formula	symmetry	theory	result
Sc2MgInN	P4/mmm	DFT (r2SCAN)	average partial charge on scandium by Bader partitioning 1.54 e; average partial charge on magnesium by Bader partitioning 1.61 e; average partial charge on indium by Bader partitioning -2.51 e; average partial charge on nitrogen by Bader partitioning -2.19 e
CaSc2Zn6	P6/mmm	DFT (r2SCAN)	average partial charge on calcium by Bader partitioning 1.31 e; average partial charge on scandium by Bader partitioning 1.53 e; average partial charge on zinc by Bader partitioning -0.73 e